We ran r²SCAN+rVV10 shifted to the HSE06 gap on YBr2F [Immm] and found that its refractive index for 589 nm light polarised parallel to the a-axis is 1.90, its index of refraction along b at a wavelength of 589 nm is 1.67 and its refractive index nc at 589 nm is 1.84.
When tetragonal Al2 Ca1 Ru1 [P4/mmm] is calculated with hybrid DFT (HSE06), the wavenumber of the lowest-lying optical phonon at the Brillouin zone centre (negative if imaginary) is 149.7 cm^-1.
When orthorhombic Bi1 F1 O3 Te1 [Pca2_1] is calculated with DFT (r2SCAN), the hole effective mass along c is 2.2 mₑ, the hole effective mass along [010] is 4.4 mₑ and the effective mass of holes in the a direction is 7.0 mₑ.
When ZrRhBi [F-43m] is calculated with DFT (r2SCAN), the single-axis rms displacement u_rms (Zr, 0 K) is 0.035 Å, the single-axis rms displacement u_rms (Rh, 0 K) is 0.034 Å and the single-axis rms displacement u_rms (Bi, 0 K) is 0.029 Å.
Experimentally, unstrained Mn1 O1 (Fm-3m) has an ordered moment of 5 μB (for Mn, neutron diffraction). When hexagonal Mn1 O1 [P6_3mc] (at the lattice parameters of CdO) is calculated with hybrid DFT (HSE06), the maximum local spin moment is 4.460 Bohr magnetons.
We ran hybrid DFT (HSE06) on L12 ScAl3 and found that its calculated band gap is 0.00 eV.
We ran hybrid DFT (HSE06) on monoclinic Ag1 O8 Rh1 S2 [C2/m] and found that its calculated band gap is 3.08 eV.
We ran DFT (r2SCAN) on LaCu3O4 [Pm-3n] and found that its average second-order on-site IFC of La atoms is 193 N/m, its average second-order on-site IFC of Cu atoms is 139 N/m and its average second-order on-site IFC of O atoms is 125 N/m.
We ran r²SCAN+rVV10 on Fr2CoS2 [Ibam] and found that its average net Bader charge per Fr atom is 0.78 e, its average net Bader charge per Co atom is 0.85 e and its average net Bader charge per S atom is -1.20 e.
We ran DFT (r2SCAN) on orthorhombic Cu1 Ni1 [Pmmn] and found that its shortest Ni–Ni distance is 2.45 Å and its Ni–Cu nearest-neighbor distance is 2.46 Å.
We ran r²SCAN+rVV10 on monoclinic H1 I3 Rb1 [C2/m] and found that its Rb 4p electron count per atom (filled states) is 6.0, its normalized first moment of the occupied Rb 4p projected density of states about the VBM is -10.12 eV, its H 1s electron count per atom (filled states) is 0.7, its normalized first moment of the occupied H 1s projected density of states about the VBM is -4.68 eV, its I 5p electron count per atom (filled states) is 5.3 and its normalized first moment of the occupied I 5p projected density of states about the VBM is -1.38 eV.
When orthorhombic As2 Ca5 Si2 [Cmce] is calculated with r²SCAN+rVV10, the energy above the hull (EAH) is 75 meV atom⁻¹, the atomisation energy per atom is 3.95 eV atom⁻¹ and the density ρ is 2.94 g/cm3.
We ran r²SCAN+rVV10 on Ca2SnO4(101) grown on cubic ZnS(110) and found that its W_sep is 0.913 J m⁻², its shortest interfacial contact distance is 1.96 Å and its interface dipole potential is -1.57 eV.
We ran r²SCAN+rVV10 on monoclinic O4 Pd1 S1 [Cc] and found that its average net Bader charge per Pd atom is 1.09 e, its average net Bader charge per S atom is 4.05 e and its average net Bader charge per O atom is -1.29 e.
We ran r²SCAN+rVV10 on orthorhombic Ca1 Ga2 Te4 [Cccm] (at T = 300 K) and found that its frequency at which the normalised accumulated lattice thermal conductivity reaches 50% is 33 cm^-1 and its frequency at which the normalised accumulated lattice thermal conductivity reaches 90% is 91 cm^-1.
When orthorhombic Bi1 Ga2 Ir1 O8 [Cmmm] is calculated with DFT (r2SCAN), the magnitude of the Ir spin magnetic moment with spin-orbit coupling is 0.71 Bohr magnetons.
When orthorhombic Ir5 Nb1 Ti6 [Immm] is calculated with DFT (r2SCAN), the absorptive part of the interband relative permittivity at 3 eV is 18 and the absorptive part of the interband relative permittivity at 5 eV is 15.
When Ga vacancy in ScGa7N8 [Cm] (site 4b at 0.34 0.25 0.17) is calculated with r²SCAN with HSE06 band edges (remark: further charges may be stable), the ZPL position for electron capture by a center of charge 0 is 1.77 eV, the Franck–Condon relaxation energy on electron trapping by the 0 charge state is 0.42 eV, the mean phonon energy ħω for electron capture at q = 0 is 54 meV, the lower bound on the Huang–Rhys factor S for electron capture in charge state 0 is 7.8, the classical ΔEb for nonradiative electron capture at charge 0 is 1.07 eV and the free-to-bound emission peak (radiative electron capture, initial q = 0) is 1.35 eV.
We ran DFT (r2SCAN) on tetragonal Al1 Co1 Mn2 [P4mm] and found that its absorptive part of the interband relative permittivity at 3 eV is 18 and its absorptive part of the interband relative permittivity at 5 eV is 8.6.
When the AlP/GaAsP (68.75% P) interface, strained to AlP (001) is calculated with HSE06 + spin-orbit coupling, the conduction band offset Ec(GaAs0.3125P0.6875) − Ec(AlP) is 0.602 eV, the valence band offset Ev(AlP) − Ev(GaAs0.3125P0.6875) is -0.855 eV, the calculated Eg(AlP) is 2.250 eV and the calculated Eg(GaAs0.3125P0.6875) is 1.997 eV.
When CaIr3 [R-3m] is calculated with DFT (r2SCAN), the net magnetization is 0.00 μB/atom.
We ran DFT (r2SCAN) on Fr2LaF6 [P-62m] and found that its V/N is 20.7 Å³ per atom.
We ran r²SCAN+rVV10 with HSE06 band edges on a Se-on-S antisite (Se_S) in triclinic ordered GeSe0.75S0.25 [P-1] (growth conditions giving the lowest defect formation energy) and found that its defect formation enthalpy with the Fermi energy at midgap is -0.02 eV.
When tetragonal Au6 Ni1 Zn1 [P4/mmm] is calculated with DFT (r2SCAN), the optical dielectric constant (real part, 633 nm) is -13 and the ε″(633 nm) is 12.
We ran DFT (r2SCAN) on orthorhombic Be2 F7 H4 Li2 N1 [Pnma] and found that its average net Bader charge per Li atom is 0.91 e, its average net Bader charge per Be atom is 1.78 e, its average net Bader charge per N atom is -1.13 e, its average net Bader charge per H atom is 0.51 e and its average net Bader charge per F atom is -0.90 e.
We ran DFT (r2SCAN) on SrIr2Al2 [P4/nmm] and found that its Vzz(Sr) is -0.53 ×10²¹ V/m², its ηQ(Sr) is 0.00, its Sr NQCC (absolute value) is 3.88 MHz and its Sr NQR frequency ν_NQR (highest line) is 0.646 MHz.
When rhombohedral Al1 P1 Si1 [R3m] (at T = 300 K) is calculated with DFT (r2SCAN), the phonon thermal conductivity (κph) is 83 W/mK, the κ_lat without phonon-isotope scattering is 84 W/mK, the lattice thermal conductivity at a grain size of 100 nm is 29 W/mK, the lattice thermal diffusivity αL is 51 mm²/s, the isochoric heat capacity Cv is 1.64 MJ/(m³ K) and the mode-heat-capacity-weighted average anharmonic linewidth as a percentage of frequency is 0.30.
When cubic Co7 Ge6 Sc4 [Im-3m] is calculated with r²SCAN+rVV10, the quasi-static Q_LSPR (−ε1/ε2) at 633 nm is 0.00, the optical reflectivity at a wavelength of 633 nm is 58 %, the ⟨ε2^inter⟩ (λ = 800–2500 nm) is 28.4, the mean absorption cross section per unit volume of a small sphere in water at wavelengths from 700 to 1350 nm is 3.12 μm² per μm³ and the mean absorption cross section per unit volume of a small sphere in water at wavelengths from 400 to 700 nm is 12.5 μm² per μm³.
When hexagonal Mg1 O1 [P6_3mc] is calculated with DFT (r2SCAN), the O 2p electron count per atom (filled states) is 5.5 and the normalized first moment of the occupied O 2p projected density of states about the VBM is -1.11 eV.
We ran DFT (r2SCAN) on orthorhombic Ga1 Si1 Y1 [Imma] and found that its Vzz(Si) is 2.14 ×10²¹ V/m² and its ηQ(Si) is 0.60.
When Ba2YPd3Sb4 [P-4m2] is calculated with r²SCAN+rVV10, the average interband ε₂ between 800 and 2500 nm is 15.
We ran rVV10 on monoclinic ordered In1.5Ga0.5Te5 [Cm] and found that its V/N is 35.3 Å³ per atom.